- Ti2GeSi (space group No. 51): DFT (PBEsol) unit cell volume 135.3 Å³, number of atoms in the cell 8
- ScCoSb (space group F-43m): DFT (r2SCAN) volume of the conventional unit cell 226.9 Å³, number of formula units Z 4, volume per atom 18.91 Å³
- La2CuAuAl6 (space group No. 99): DFT (r2SCAN) cell volume V (Z = 1) 202.3 Å³, volume per atom 20.23 Å³
- LiGdCu2Sb2 (space group P-3m1): DFT (r2SCAN) unit cell volume 118.5 Å³, number of formula units Z 1
- Sn2Bi2Po5 (space group P-3m1): r²SCAN+rVV10 unit cell volume 319.5 Å³, number of formula units Z 1
- zircon-type TmCrO4: DFT (r2SCAN) unit cell volume (24 atoms) 303.4 Å³
- Ba2RhNbO6 (space group Fm-3m): DFT-LDA cell volume (Z = 4) 508.8 Å³
- Ag2Ge4As3P3 (space group No. 1): DFT (PBEsol) conventional cell volume 265.7 Å³, number of formula units Z 1
- Ag3TaS4 (space group No. 31): DFT (r2SCAN) unit cell volume 375.2 Å³, number of formula units Z 2
- TaIr2WO8 (space group No. 35): DFT (PBEsol) cell volume V 267.7 Å³, number of atoms in the cell 24
- AgTaF6 (space group No. 163): DFT (r2SCAN) unit cell volume (Z = 2) 261.4 Å³, volume per atom 16.34 Å³
- Zr4Ti4CuAg3 (space group I4mm): rVV10 unit cell volume (24 atoms) 458.1 Å³, volume per atom 19.09 Å³
- Nb6ON5 (space group No. 139): DFT (PBEsol) unit cell volume 299.2 Å³, number of atoms in the cell 24
- Ag3Rh2NpS6 (space group No. 12): DFT (r2SCAN) unit cell volume (24 atoms) 439.0 Å³, volume per atom 18.29 Å³
- BiCu3Se4 (space group No. 121): r²SCAN+rVV10 unit-cell volume 368.2 Å³, number of formula units Z 2
- BaAg3Ga (space group No. 107): hybrid DFT (HSE06) volume of the unit cell (10 atoms) 248.0 Å³
- UWO4 (space group No. 13): DFT (r2SCAN) unit cell volume (Z = 2) 153.7 Å³
- NaAuF4 (space group No. 140): MS0 volume of the unit cell 330.9 Å³, number of formula units Z 4
- CoPt2Ni (space group R-3m): PET-OMat-S (machine-learned potential) unit cell volume (hexagonal axes) 162.2 Å³, number of atoms in the cell 12
- γ-MoC (space group P-6m2): DFT (r2SCAN) unit cell volume 20.68 Å³, number of formula units Z 1
- Dy2Pd2In (space group P4/mbm): DFT (PBE) volume of the unit cell 222.4 Å³, number of atoms in the cell 10
- Rh5PtIn6 (space group Cmmm): DFT (r2SCAN) unit-cell volume (24 atoms) 399.6 Å³
- PdAuCuSn (space group No. 2): DFT (r2SCAN) unit cell volume 65.19 Å³, number of atoms in the cell 4, volume per atom 16.30 Å³
- AuInSe2 (space group P3m1): DFT-LDA cell volume V (Z = 1) 106.9 Å³, volume per atom 26.74 Å³